Simulation summary

crystal & symmetry & functional & remark & net magnetic moment [μB/formula unit] \\
\hline
RbPbF3 & Amm2 & r2SCAN+rVV10 & - & 0.00 \\
CdAl2GeN4 & Pc & r²SCAN & - & 0.00 \\
AlB2-type MgB2 & P6/mmm & r²SCAN & - & 0.00 \\
ThCuAsSe & P2₁/c, monoclinic & r²SCAN & - & 0.00 \\
Ca₂RuSnO₆ & I4/m, tetragonal & PBEsol & another spin order may be lower & 2.0 \\
FeIn2Si & P4/nmm & r²SCAN & - & 0.00 \\
thortveitite (Sc₂Si₂O₇) & C2/m, monoclinic & r2SCAN+rVV10 & - & 0.00 \\
Mn3TeS2 & Ibam & r²SCAN & - & 0.00 \\
Sc₂SeS₂ & Fddd, orthorhombic & r2SCAN+rVV10 & - & 0.00 \\
Mn₂TiV₂O₈ & P2₁/c, monoclinic & PBE+U & - & 0.00 \\
Sr₂PH & P2₁/c, monoclinic & r2SCAN+rVV10 & - & 0.00 \\
X2-Dy₂SiO₅ & - & r²SCAN & 4f moments left out & 0.00 \\